Calculated properties

I41/a SrMoO4(112) on Pnma YF3(101) by r²SCAN+rVV10 -> interfacial work of separation 0.961 J/m^2, shortest interfacial contact distance 2.36 Å, interfacial dipole -0.449 eV
P-3m1 Co2AlSi2(01-11) on I4mm Pb2ZrTiO6(110) [perovskite (100)] by r²SCAN+rVV10 (remark: this method failed a lab check: work of separation) -> interfacial work of separation 1.51 J/m^2